First-principles data

beta-lithium iron phosphate by the removal of an element (r2SCAN+U, with a rival that only a learned potential relaxed), in part estimated by learned potentials => energy above competing phases after complete Li removal -23 meV per atom, hull distance of the fully Li-depleted structure -23 meV per atom